At the GGA-PBEsol level, CaPd2Ga2 (I4/mmm) shows a cell volume V (10 atoms) of 182.1 Å³.

At the r2SCAN+rVV10 level, NiFeOF3 (P-1) shows a cell volume V of 128.9 Å³ and a number of atoms in the cell of 12.

At the GGA-PBEsol level, PbTe (lead telluride) (P63/mmc) shows a cell volume V (4 atoms) of 135.9 Å³.

At the r2SCAN+rVV10 level, La5Au2Bi (I4/mcm) shows a cell volume V of 990.7 Å³ and a number of atoms in the cell of 32.

According to MACE-MPA-0 (machine-learned potential), ordered KYSiSe0.5S3.5 (P1) has a cell volume V (14 atoms) of 364.9 Å³ and a volume per atom of 26.06 Å³.

According to r2SCAN meta-GGA, HBO2 (metaboric acid) (Pna21) has a cell volume V of 109.1 Å³ and a number of atoms in the cell of 16.

At the r2SCAN meta-GGA level, Cs2TlIrF6 (Fm-3m) shows a cell volume V of 800.4 Å³ and a number of atoms in the cell of 40.

According to GGA-PBEsol, Cd3Zn3STe5 (P3m1) has a cell volume V of 353.5 Å³ and a number of atoms in the cell of 12.